| crystal | space group | functional | remark | result |
|---|---|---|---|---|
| TiPd₂Mg | P4/mmm, No. 123 | PBEsol | - | unit cell volume 62.67 Å³; number of formula units Z 1; volume per atom 15.67 Å³ |
| Ta3Co2Rh3 | Cmmm | HSE06 | - | unit cell volume 229.1 Å³; number of atoms in the cell 16 |
| K2LiVO4 | C2 | PBE | - | unit cell volume (Z = 2) 356.6 Å³; volume per atom 22.29 Å³ |
| Sr₂Cr₃O₈ | C2/m, No. 12 | PBE+U | - | unit cell volume 342.9 Å³; number of formula units Z 2; volume per atom 13.19 Å³ |
| Mg₂HgO₃ | P2/m, No. 10 | MACE-MPA-0 (machine-learned potential) | - | unit cell volume (Z = 2) 139.7 Å³ |
| Ti₂CoAl₅ | P4/mmm, No. 123 | PET-OMat-S (machine-learned potential) | - | unit cell volume 119.1 Å³; number of formula units Z 1 |
| Mg₃SeS₂ | P3̄m1, No. 164 | HSE06 | - | unit cell volume (6 atoms) 110.8 Å³ |
| ordered PtGe₀.₅Si₀.₅ | Pmn2₁, No. 31 | MACE-MPA-0 (machine-learned potential) | - | unit cell volume 127.7 Å³; number of atoms in the cell 8 |
| AgInOS | P3m1, No. 156 | MACE-MPA-0 (machine-learned potential) | doubtful: it relaxed to a cell whose proportions differ from the given one's by over 8% | unit cell volume (Z = 1) 81.54 Å³ |
| Y₂Se₃ | C2/c, No. 15 | PBEsol | - | unit cell volume (20 atoms) 556.1 Å³ |
| LuBiSe₃ | P2₁/m, No. 11 | r2SCAN+rVV10 | - | unit cell volume 284.9 Å³; number of formula units Z 2 |
| CoSi | Pnma | SG4 | - | unit cell volume (Z = 4) 89.85 Å³ |